First-principles data

SrCaS6 (C2), electrons | HSE06+SOC | S (600 K, doping 1e+18 cm⁻³) -636 uV/K | S (600 K, doping 1e+19 cm⁻³) -439 uV/K | S (600 K, doping 1e+20 cm⁻³) -258 uV/K | S (600 K, doping 1e+21 cm⁻³) -127 uV/K
AgCuS (Cmcm), holes | r2SCAN+SOC (remark: The undoped crystal's own electrons and holes change the coefficient by 10 μV/K or more up to 10¹⁹ per cm³ at 600 K and up to 10²⁰ at 900 K, and the second set's often at heavier doping and lower temperature too. Those values, of which some even have their sign reversed, hang on the gap, and on giving electrons and holes the same relaxation time. r2SCAN usually makes a gap too narrow. HSE06 gives these bands a gap of 1.03 eV) | S (600 K, doping 1e+19 cm⁻³) 337 uV/K | S (600 K, doping 1e+20 cm⁻³) 182 uV/K | S (600 K, doping 1e+21 cm⁻³) 88 uV/K
pyrargyrite (Ag3SbS3) (R3c), electrons | r2SCAN+SOC (remark: The undoped crystal's own electrons and holes change the coefficient by 10 μV/K or more up to 10¹⁸ per cm³ at 900 K, and the second set's often at heavier doping and lower temperature too. Those values hang on the gap, and on giving electrons and holes the same relaxation time. r2SCAN usually makes a gap too narrow. HSE06 gives these bands a gap of 1.64 eV) | S (600 K, doping 1e+18 cm⁻³) -606 uV/K | S (600 K, doping 1e+19 cm⁻³) -410 uV/K | S (600 K, doping 1e+20 cm⁻³) -224 uV/K | S (600 K, doping 1e+21 cm⁻³) -80 uV/K
AgTaS3 (Cmcm), electrons | r2SCAN+SOC (remark: The undoped crystal's own electrons and holes change the coefficient by 10 μV/K or more up to 10¹⁹ per cm³ at 300 K, up to 10²⁰ at 600 K and up to 10²⁰ at 900 K, and the second set's often at heavier doping and lower temperature too. Those values, of which some even have their sign reversed, hang on the gap, and on giving electrons and holes the same relaxation time. r2SCAN usually makes a gap too narrow. HSE06 gives these bands a gap of 0.41 eV) | S (600 K, doping 1e+18 cm⁻³) 25 uV/K | S (600 K, doping 1e+19 cm⁻³) -10 uV/K | S (600 K, doping 1e+20 cm⁻³) -118 uV/K | S (600 K, doping 1e+21 cm⁻³) -54 uV/K
Th3Sb4 (I-43d), electrons | r2SCAN+SOC (remark: The undoped crystal's own electrons and holes change the coefficient by 10 μV/K or more up to 10¹⁹ per cm³ at 300 K, up to 10²⁰ at 600 K and up to 10²⁰ at 900 K, and the second set's often at heavier doping and lower temperature too. Those values, of which some even have their sign reversed, hang on the gap, and on giving electrons and holes the same relaxation time. r2SCAN usually makes a gap too narrow. HSE06 gives these bands a gap of 0.07 eV) | S (600 K, doping 1e+18 cm⁻³) -1 uV/K | S (600 K, doping 1e+19 cm⁻³) -39 uV/K | S (600 K, doping 1e+20 cm⁻³) -121 uV/K | S (600 K, doping 1e+21 cm⁻³) -71 uV/K
Zr3Ni2Pd2Sb4 (Pm), holes | HSE06+SOC | S (600 K, doping 1e+18 cm⁻³) -20 uV/K | S (600 K, doping 1e+19 cm⁻³) -20 uV/K | S (600 K, doping 1e+20 cm⁻³) -18 uV/K | S (600 K, doping 1e+21 cm⁻³) 5 uV/K
CaHfGeO5 (C2/c), holes | r2SCAN+SOC | S (600 K, doping 1e+18 cm⁻³) 761 uV/K | S (600 K, doping 1e+19 cm⁻³) 563 uV/K | S (600 K, doping 1e+20 cm⁻³) 365 uV/K | S (600 K, doping 1e+21 cm⁻³) 171 uV/K
NaCa2IO6 (P21/c), electrons | r2SCAN+SOC | S (600 K, doping 1e+18 cm⁻³) -544 uV/K | S (600 K, doping 1e+19 cm⁻³) -347 uV/K | S (600 K, doping 1e+20 cm⁻³) -164 uV/K | S (600 K, doping 1e+21 cm⁻³) -47 uV/K
Ti3O5(SeO3) (P1), electrons | HSE06+SOC | S (600 K, doping 1e+18 cm⁻³) -693 uV/K | S (600 K, doping 1e+19 cm⁻³) -495 uV/K | S (600 K, doping 1e+20 cm⁻³) -301 uV/K | S (600 K, doping 1e+21 cm⁻³) -128 uV/K
CaAl12Si4O27 (P-3), electrons | r2SCAN+SOC | S (600 K, doping 1e+18 cm⁻³) -479 uV/K | S (600 K, doping 1e+19 cm⁻³) -284 uV/K | S (600 K, doping 1e+20 cm⁻³) -108 uV/K
stannite CuZn2GaS4, electrons | HSE06+SOC | S (600 K, doping 1e+18 cm⁻³) -380 uV/K | S (600 K, doping 1e+19 cm⁻³) -193 uV/K | S (600 K, doping 1e+20 cm⁻³) -62 uV/K
SrMg2BiSb (P3m1), electrons | r2SCAN+SOC (remark: The undoped crystal's own electrons and holes change the coefficient by 10 μV/K or more up to 10¹⁸ per cm³ at 900 K, and the second set's often at heavier doping and lower temperature too. Those values hang on the gap, and on giving electrons and holes the same relaxation time. r2SCAN usually makes a gap too narrow. HSE06 gives these bands a gap of 0.86 eV) | S (600 K, doping 1e+18 cm⁻³) -608 uV/K | S (600 K, doping 1e+19 cm⁻³) -412 uV/K | S (600 K, doping 1e+20 cm⁻³) -220 uV/K | S (600 K, doping 1e+21 cm⁻³) -68 uV/K
calcite CaCO3, holes | HSE06+SOC | S (600 K, doping 1e+18 cm⁻³) 832 uV/K | S (600 K, doping 1e+19 cm⁻³) 633 uV/K | S (600 K, doping 1e+20 cm⁻³) 435 uV/K | S (600 K, doping 1e+21 cm⁻³) 238 uV/K
Sc2SiO4(CO3) (P-1), electrons | r2SCAN+SOC | S (600 K, doping 1e+18 cm⁻³) -768 uV/K | S (600 K, doping 1e+19 cm⁻³) -570 uV/K | S (600 K, doping 1e+20 cm⁻³) -371 uV/K | S (600 K, doping 1e+21 cm⁻³) -170 uV/K